Within PBE+D3(BJ), stishovite (SiO<sub>2</sub>) is found to have a conventional cell volume (6 atoms) of 47.49 Å³ and a volume per atom of 7.915 Å³.

monoclinic Ca<sub>2</sub>Cu<sub>2</sub>Al (C2/c, monoclinic) was studied in r2SCAN, where its unit-cell volume equals 421.2 Å³ and its number of formula units Z equals 4.

monoclinic CH<sub>5</sub>NO<sub>2</sub> (Pc, monoclinic) was studied in r2SCAN+D3(BJ) (remark: doubtful: two programs disagree under rVV10), where its volume of the unit cell (18 atoms) equals 151.9 Å³.

monoclinic Mg<sub>8</sub>O<sub>7</sub>(OH)<sub>2</sub> (C2/m, monoclinic) was studied in r2SCAN+rVV10, where its volume of the unit cell (Z = 2) equals 335.5 Å³.

AuCu3Sn4 (P-6m2) was studied in PET-OMAD-S (machine-learned potential), where its unit-cell volume equals 308.1 Å³ and its number of formula units Z equals 2.

tetragonal HfIr<sub>2</sub>Si<sub>2</sub> (I4/mmm, tetragonal) was studied in optB88-vdW, where its unit cell volume equals 156.5 Å³ and its number of atoms in the cell equals 10.

Within r2SCAN, Sr2IrPt3Al4 (P-4m2) is found to have a unit cell volume (10 atoms) of 193.9 Å³.

Within r2SCAN, tetragonal RhPdCu<sub>6</sub> (P4/mmm, tetragonal) is found to have a unit cell volume (Z = 1) of 98.13 Å³.